Computed values

| Compound | Symmetry | observed | Functional | Remark | Result |
|---|---|---|---|---|---|
| MoZn3Ga3 | R-3m, rhombohedral | - | PBEsol+DMFT | - | electronic heat capacity coefficient γ 7.273 mJ/(mol K²) |
| ScCo4Sn4Ge2 | I-42m, tetragonal | - | DFT-r2SCAN | - | energy above hull 84 meV/atom; cohesive energy 4.11 eV/atom; states at Fermi level 0.44 per eV per atom; unenhanced Sommerfeld coefficient 11.4 mJ/(mol K²); density 8.04 g/cm³; formation energy with spin-orbit coupling -0.131 eV/atom |
| C | Fd-3m | heat capacity = 6.113 J/(mol K) (diamond, 298 K) | DFT-r2SCAN | - | isochoric heat capacity (50 K) 0.0 J/(mol K); isochoric heat capacity (100 K) 0.2 J/(mol K); isochoric heat capacity (200 K) 2.3 J/(mol K); isochoric heat capacity (298 K) 6.0 J/(mol K); isochoric heat capacity (600 K) 15.9 J/(mol K); isochoric heat capacity (1000 K) 21.0 J/(mol K) |
| ordered CaMg0.5Zn1.5Ag2 | P-4m2, tetragonal | - | DFT-r2SCAN | - | energy above hull 53 meV/atom; cohesive energy 2.38 eV/atom; states at Fermi level 0.41 per eV per atom; unenhanced Sommerfeld coefficient 4.80 mJ/(mol K²); density 5.84 g/cm³ |
| ScHCl | R-3m, rhombohedral | - | r2SCAN+rVV10 | - | energy above hull 0.0 meV/atom; cohesive energy 4.23 eV/atom; states at Fermi level 0.20 per eV per atom; unenhanced Sommerfeld coefficient 1.38 mJ/(mol K²); density 2.95 g/cm³ |
| amorphous Si0.77C0.15H0.08 (density 2.190 g/cm³) | - | - | r2SCAN+rVV10 | a learned potential made the glass | vibrational entropy at 300 K 2.06 k_B per atom; zero-point energy 80.4 meV/atom |
| amorphous Mo72B28 | - | - | DFT-r2SCAN | a learned potential made the glass | vibrational entropy at 300 K 3.04 k_B per atom; zero-point energy 51.2 meV/atom |
| LaNi6Zn6 | Immm | - | DFT-r2SCAN | - | energy above hull 54 meV/atom; cohesive energy 3.38 eV/atom; states at Fermi level 0.48 per eV per atom; unenhanced Sommerfeld coefficient 14.7 mJ/(mol K²); density 8.32 g/cm³ |